Y2Ni2O7 (Fd-3m); r2SCAN+U; rate of change of the top mode's frequency with pressure 5.4 cm-1/GPa; Grüneisen constant of the highest-frequency vibration 1.76; lowest mode Grüneisen parameter γ_i, excluding modes below 50 cm-1 0.39; bulk modulus B 207 GPa
trigonal MoWSe3Te (P3m1); r2SCAN+D3(BJ); lattice parameter along the a axis 3.352 angstrom; length of lattice vector c 26.68 angstrom; density 8.240 g/cm³; average nearest-neighbor distance ⟨d_NN⟩ 2.576 angstrom
orthorhombic ZnPt2Mg2 (Immm); r2SCAN; dip position in the reflection spectrum 580 nm; minimum reflectance of the dip 44 %
Fd-3m La2Zr2O7(110) on F-43m BeSe(110); r2SCAN+rVV10 with HSE06 band edges; barrier height for holes going from the film to the substrate -1.89 eV; barrier height for electrons going from the substrate to the film 0.324 eV
monoclinic Na4I3Br (P2/c); r2SCAN+rVV10; average Bader volume of Na 10.0 Å3; average Bader volume of I 54.0 Å3; average Bader volume of Br 45.6 Å3
Hf2ZrRh (P4/mmm); r2SCAN; Hf 5d electron count per atom (filled states) 2.9; barycentre of the filled part of the Hf 5d band referenced to the Fermi energy -2.07 eV; Zr 4d electron count per atom (filled states) 3.2; barycentre of the filled part of the Zr 4d band referenced to the Fermi energy -1.28 eV; Rh 4d electron count per atom (filled states) 8.3; barycentre of the filled part of the Rh 4d band referenced to the Fermi energy -3.19 eV
monoclinic SbTeSe (C2/m); r2SCAN+rVV10; electronic density of states N(E_F) with SO coupling 0.02 per eV per atom
orthorhombic BeCdS2 (Pna21), Al-for-Be substitution (AlBe), growth conditions most conducive to defect formation; r2SCAN with HSE06 band edges (remark: further charges may be stable); formation energy E_f of the defect with charge +1 for a Fermi level at the top of the valence band -2.09 eV; formation energy E_f of the defect with charge -1 for a Fermi level at the top of the valence band 4.95 eV
rhombohedral HfU3Cs2O12 (R-3m); r2SCAN; electric field gradient V_zz at Hf 1.03 ×10²¹ V/m²; asymmetry parameter of the electric field gradient at Hf 0.00; Hf NQCC (absolute value) 84.1 MHz; highest pure quadrupole resonance frequency of hafnium 18.0 MHz
Ba3YMo2O9 (Cm); r2SCAN+U; hull distance 0.0 meV per atom; density 6.40 g/cm³
orthorhombic Ga2Cu3Pt3 (Pmmm); r2SCAN; shear modulus μ 69.4 GPa; modulus of elasticity 186 GPa; Poisson ratio 0.34; density 14 g/cm³; bulk modulus −V(∂P/∂V) 194 GPa; universal anisotropy 0.37
tetragonal FeRb2CsCl5 (I4/mcm); r2SCAN+U+rVV10; hull distance 6 meV per atom; density 3.23 g/cm³
Ag2CuTaTe4 (P-42m), (001) surface, ending in half a plane of Cu over 2 Te, from the bulk band edges; r2SCAN+rVV10; surface IP 4.58 eV
monoclinic Ta2Lu3Y3O14 (C2), [010], [001] shear strain component = +2.4%; r2SCAN; hole effective mass (harmonic mean over directions) 1.789 m_e; strain energy per atom 2.370 meV per atom; shear stress component 2.425 GPa
orthorhombic Bi3Eu2 (Immm); PBEsol; polycrystalline shear wave velocity 1.558 km s⁻¹; θ_D^el 162.9 K
triclinic BaSiB2Se6 (P1); r2SCAN (remark: signs depend on the cell's orientation); second-order nonlinear coefficient d12 -5.00 pm/V; second-order nonlinear coefficient d32 3.65 pm/V; second-order nonlinear coefficient d23 3.62 pm/V; second-order nonlinear coefficient d14 3.15 pm/V
hexagonal GaFe3Ge2 (P6/mmm); r2SCAN; max. atomic-sphere spin moment m_s 2.24 μ_B
orthorhombic InZr2B2 (Cmmm); r2SCAN; bulk modulus B 117 GPa
monoclinic Cd2Pb2SSe3 (Pm), [001], [010] shear strain component = +2.4%; HSE06; computed direct gap E_g,dir 1.130 eV; strain energy per atom 0.932 meV per atom; shear stress component 0.488 GPa
trigonal Ca2O2F2 (P-3m1); r2SCAN+rVV10, averaged at 300 K (remark: or more); direction-averaged hole mass 50.00 m_e
tetragonal BePbLi2O4 (I-4); r2SCAN; mean atoms-in-molecules (AIM) charge on Li 0.89 e; mean atoms-in-molecules (AIM) charge on Pb 1.91 e; mean atoms-in-molecules (AIM) charge on Be 1.76 e; mean atoms-in-molecules (AIM) charge on O -1.36 e
monoclinic ZrS3 (P21/m), temperature: 600 K; r2SCAN+rVV10; median group velocity of heat-carrying phonons along the direction of highest thermal conductivity 2.8 km s⁻¹; median relaxation time of heat-carrying phonons along the highest-κ direction 8.4 ps
C32H22Cl2N2O4Pd (P-1); r2SCAN + SOC; spin splitting ΔE_VB 0.00 meV; spin-splitting parameter α of the valence band 0.00 eV Å; magnitude of the conduction-band spin splitting 0.00 meV; SOC-induced spin-splitting parameter α (conduction band) 0.00 eV Å
orthorhombic MnB4(110) surface (Immm), outermost layer 2 B, subsurface Mn; r2SCAN; workfunction 4.94 eV